First-principles data

crystal; symmetry; functional; p-type Fermi level limit above Ev [eV]; depth of the n-type pinning level below the bottom of the conduction band [eV]
Ca₂ZnP₂; Cmc2₁; the study of doping limits (r²SCAN+rVV10, against HSE06's band edges); -0.10; 0.091
Ga₄SnSb₂Te; I-4; the study of doping limits (r²SCAN+rVV10, against HSE06's band edges); 0.09; 0.49